Simulation summary

We ran DFT (PBEsol) on Sc$_4$CSe$_3$ (I4/mmm) and found that its conventional cell volume is 289.6 Å³ and its number of atoms in the cell is 16.
We ran MACE-MPA-0 (machine-learned potential) on SrMgAg2Au3 (C2) and found that its conventional cell volume is 293.7 Å³ and its number of atoms in the cell is 14.
When Y3Ag8 (C2/m) is calculated with MACE-MPA-0 (machine-learned potential), the conventional cell volume is 460.4 Å³ and the number of formula units Z is 2.
We ran hybrid DFT (HSE06) on ScIn2Al2N5 (R3m) and found that its conventional cell volume (hexagonal axes, 30 atoms) is 396.2 Å³ and its volume per atom is 13.21 Å³.
When MgCrSn$_4$ (I4/mcm) is calculated with DFT (r2SCAN), the conventional cell volume (Z = 4) is 557.5 Å³.
When SrCa$_7$Pd$_2$ (Fm$\bar{3}$m) is calculated with DFT (r2SCAN), the conventional cell volume is 1494 Å³ and the number of atoms in the cell is 40.
We ran DFT (LDA) on Ag$_2$BiGaTe$_4$ (I$\bar{4}$) and found that its conventional cell volume (Z = 2) is 517.2 Å³ and its volume per atom is 32.33 Å³.
We ran DFT (PBEsol) on Sn5Ge10Pb (P3m1) and found that its conventional cell volume (16 atoms) is 439.1 Å³.
We ran DFT (r2SCAN) on Zr$_3$Zn (P4/mmm) and found that its conventional cell volume (Z = 1) is 84.20 Å³ and its volume per atom is 21.05 Å³.
We ran WC on Ti$_2$Co$_6$B (Fm$\bar{3}$m) and found that its conventional cell volume (Z = 4) is 382.7 Å³.
When BiInSe$_2$ (R3m) is calculated with DFT (r2SCAN), the conventional cell volume (hexagonal axes, Z = 3) is 364.0 Å³.
When InB$_5$P$_4$As$_2$ (P3m1) is calculated with DFT (r2SCAN), the conventional cell volume is 175.2 Å³ and the number of atoms in the cell is 12.